DFT (r2SCAN) gives YMg14Mn (Amm2) a resistivity times mean free path along worst axis of 29.1 ×10⁻¹⁶ Ω m² and a spin polarisation of current of -6 %.

DFT (r2SCAN) predicts that TiAu6Al (C2/m) has a resistivity times mean free path along worst axis of 43.9 ×10⁻¹⁶ Ω m².

DFT (r2SCAN) gives SrCuP2 (Cmcm) a resistivity times mean free path along worst axis of 211 ×10⁻¹⁶ Ω m².

DFT (r2SCAN) gives HfZr6Ti (Amm2) a resistivity times mean free path along worst axis of 17.0 ×10⁻¹⁶ Ω m².

r2SCAN+rVV10 predicts that NbV2MoTe8 (Pmm2) has a resistivity times mean free path along worst axis of 190 ×10⁻¹⁶ Ω m² and a spin polarisation of current of 34 %.

DFT (r2SCAN) gives ScZrTi (P-3m1) a resistivity times mean free path along worst axis of 41.9 ×10⁻¹⁶ Ω m² and a spin polarisation of current of 9 %.

DFT (r2SCAN) gives Sc2CuAl3 (P63/mmc) a resistivity times mean free path along worst axis of 16.2 ×10⁻¹⁶ Ω m².

DFT (r2SCAN) predicts that La2RuAuIn (P21/m) has a resistivity times mean free path along worst axis of 30.1 ×10⁻¹⁶ Ω m².

DFT (r2SCAN) gives Y4MgAg2Au (R-3m) a resistivity times mean free path along worst axis of 18.8 ×10⁻¹⁶ Ω m².

r2SCAN+rVV10 predicts that Ba2Bi3 (Pnna) has a resistivity times mean free path along worst axis of 172 ×10⁻¹⁶ Ω m².

DFT (r2SCAN) predicts that Sc2Mn12GaGe11 (P-6m2) has a resistivity times mean free path along worst axis of 63.6 ×10⁻¹⁶ Ω m² and a spin polarisation of current of -12 %.

DFT (r2SCAN) gives Y4SiSeS2 (P2/m) a resistivity times mean free path along worst axis of 23.5 ×10⁻¹⁶ Ω m².

DFT (r2SCAN) predicts that La5CuGa4 (P4/mmm) has a resistivity times mean free path along worst axis of 31.9 ×10⁻¹⁶ Ω m².

DFT (r2SCAN) predicts that VRu2Ir (Amm2) has a resistivity times mean free path along worst axis of 11.9 ×10⁻¹⁶ Ω m² and a spin polarisation of current of 19 %.

DFT (r2SCAN) gives Y2Ir4InSn3 (P-4m2) a resistivity times mean free path along worst axis of 22.7 ×10⁻¹⁶ Ω m².

DFT (r2SCAN) predicts that HfAu4Al2 (R-3m) has a resistivity times mean free path along worst axis of 14.5 ×10⁻¹⁶ Ω m².

DFT (r2SCAN) predicts that La2Pt4Ge3As (P-4m2) has a resistivity times mean free path along worst axis of 29.9 ×10⁻¹⁶ Ω m².

DFT (r2SCAN) predicts that ZrPd4Sn (Cmmm) has a resistivity times mean free path along worst axis of 21.0 ×10⁻¹⁶ Ω m².

DFT (r2SCAN) gives TaNb6Ru5 (Cmmm) a resistivity times mean free path along worst axis of 15.8 ×10⁻¹⁶ Ω m² and a spin polarisation of current of 3 %.

DFT (r2SCAN) predicts that Fe5CuAl6 (Cmmm) has a resistivity times mean free path along worst axis of 41.0 ×10⁻¹⁶ Ω m² and a spin polarisation of current of -7 %.

DFT (r2SCAN) gives CuZn5 (Amm2) a resistivity times mean free path along worst axis of 10.9 ×10⁻¹⁶ Ω m².

DFT (r2SCAN) gives Ca3Pd2Si4 (C2/m) a resistivity times mean free path along worst axis of 56.8 ×10⁻¹⁶ Ω m².

DFT (r2SCAN) predicts that Mg3Ni2In4 (C2/m) has a resistivity times mean free path along worst axis of 16.6 ×10⁻¹⁶ Ω m².

DFT (r2SCAN) gives URhSn (P-62m) a resistivity times mean free path along worst axis of 62.0 ×10⁻¹⁶ Ω m².

DFT (r2SCAN) predicts that Hf4PtGa3 (Pmm2) has a resistivity times mean free path along worst axis of 47.2 ×10⁻¹⁶ Ω m².

DFT (r2SCAN) predicts that Cu2Au4Ge (Cmmm) has a resistivity times mean free path along worst axis of 18.9 ×10⁻¹⁶ Ω m².

DFT (r2SCAN) predicts that Zr2Ni3Si4 (Cmce) has a resistivity times mean free path along worst axis of 37.2 ×10⁻¹⁶ Ω m².

DFT (r2SCAN) gives Mg2PtAg (P4/mmm) a resistivity times mean free path along worst axis of 9.71 ×10⁻¹⁶ Ω m².

DFT (r2SCAN) gives ScCuIn2 (Cmcm) a resistivity times mean free path along worst axis of 23.9 ×10⁻¹⁶ Ω m².

r2SCAN+rVV10 predicts that Y6AuSb2 (P-62m) has a resistivity times mean free path along worst axis of 75.7 ×10⁻¹⁶ Ω m² and a spin polarisation of current of 73 %.

DFT (r2SCAN) predicts that Ca2Pd2Ge (Fdd2) has a resistivity times mean free path along worst axis of 137 ×10⁻¹⁶ Ω m².

DFT (r2SCAN) predicts that CaY2Ag3 (P-3m1) has a resistivity times mean free path along worst axis of 19.1 ×10⁻¹⁶ Ω m².